Computed values

## monoclinic C4Si3Ti (Cm, #8)
PET-OMat-S+D3(BJ) (machine-learned potential) results
unit-cell volume: 175.1 Å³
number of atoms in the cell: 16
volume per atom: 10.94 Å³

## tetragonal Br2GeIRb (P4/mmm, #123)
PET-MAD-S 1.6 (machine-learned potential) results
unit-cell volume (Z = 1): 179.0 Å³